Computed values

potassium silver tin iodide (KAgSn2I6) (space group R3, #146)
functional: r2SCAN+rVV10
calculated minimum direct band gap: 1.69 eV
calculated energy gap including spin-orbit interaction: 1.36 eV